DFT results

[r²SCAN+rVV10] GdNiSi₂ [No. 63]: conventional cell volume = 260.0 Å³, number of formula units Z = 4, volume per atom = 16.25 Å³
[rev-vdW-DF2] In₄AlGaP₂Bi₄ [No. 21]: volume of the conventional unit cell = 790.9 Å³, number of atoms in the cell = 24
[HSE06] CaCuNiP₂ [No. 119]: cell volume V = 146.8 Å³, number of formula units Z = 2, volume per atom = 14.68 Å³
[r²SCAN+rVV10] Cs₆Tl₂YTe₄F₂₃ [No. 12]: unit cell volume = 1498 Å³, number of atoms in the cell = 72
[PBEsol] Ni₉In₂Sb [No. 164]: cell volume V = 149.2 Å³, number of atoms in the cell = 12
[PBEsol] Hf₅ZrRuS [No. 1]: cell volume V = 158.0 Å³, number of atoms in the cell = 8
[PBE+D3(BJ)] WTaS3Se [Cm]: volume of the unit cell (24 atoms) = 443.2 Å³, volume per atom = 18.47 Å³
[r2SCAN] La₂Cu₃SnGe₄ [No. 115]: unit cell volume = 197.1 Å³, number of atoms in the cell = 10, volume per atom = 19.71 Å³
[r²SCAN+U] MnP₄O₁₂ [No. 60]: volume of the conventional unit cell (Z = 4) = 906.4 Å³
[r2SCAN] PaIr3 [Pm-3m]: cell volume V (Z = 1) = 67.08 Å³
[r2SCAN] LuAsS [No. 139]: unit cell volume = 236.0 Å³, number of formula units Z = 4, volume per atom = 19.67 Å³
[PBEsol] Cd₆S₅Se [No. 8]: unit cell volume = 608.6 Å³, number of formula units Z = 2, volume per atom = 25.36 Å³